DFT results

| formula | space group | system | method | remark | result |
|---|---|---|---|---|---|
| AgCuGaInSe4 | I-4 | - | r2SCAN+rVV10 | - | gap slope with pressure 44.2 meV/GPa; calculated gap slope with log volume -2.79 eV; calculated least direct gap slope with log volume -2.79 eV; hydrostatic bulk modulus 63.1 GPa |
| Mn6OF11 | Cm | - | r2SCAN+U | - | hole mass (at 10° from [101]) 3.5 m_e; hole mass (along b) 6.7 m_e; hole mass (at 3° from [10−1]) 8.1 m_e |
| AgCdCuS4Si | I-4 | vacancy on the Si sublattice (VSi) | HSE06 | - | transition level above valence band (+2/+1) 0.90 eV; transition level below conduction band (+2/+1) 1.22 eV; transition level above valence band (-1/-2) 1.18 eV; transition level below conduction band (-1/-2) 0.93 eV; transition level above valence band (-2/-3) 1.66 eV; transition level below conduction band (-2/-3) 0.46 eV |
| As3GeRh4 | Pm | He interstitial (He_i) | r²SCAN | in a cell of 16 atoms | binding energy of one added He atom -2.59 eV; volume that one added He atom takes up 6.1 Å³ |